Simulation summary

CaCdF4 [P4/mmm, No. 123], ion: F, by: vacancy by the learned potential PET-MAD (on structures that it relaxed and DFT didn't) -> migration barrier for F by vacancies, by a learned potential 0.23 eV, migration barrier for F by vacancies in all three directions, by a learned potential 0.31 eV